Calculations on a-Ge15P10Te35Se40 (at.%) with r²SCAN+rVV10 (remark: a learned potential made the glass; this method failed its lab check; its conductivities tend to be low) yield a thermal conductivity (Allen-Feldman, 600 K) of 0.124 W/m·K.
With r2SCAN, we obtain for SrYIn (P4/nmm) a B0 of 32 GPa.